Computed values

compound  symmetry  theory  net magnetic moment [μB/formula unit]
cubic Ru₈GeSi₇  Pm-3m  DFT (PBEsol)  0.00
lanthanum orthoferrite (LaFeO₃)  -  r2SCAN+U  0.00